Calculated properties

crystal; space group; method; result
GaInSSe; P63mc, No. 186; MACE-MPA-0+D3(BJ) (machine-learned potential); "volume of the unit cell 208.7 Å³; number of atoms in the cell 8; volume per atom 26.08 Å³"
NbSi7C4Ge4; P3m1, No. 156; PET-OMAD-S (machine-learned potential); unit cell volume (16 atoms) 233.7 Å³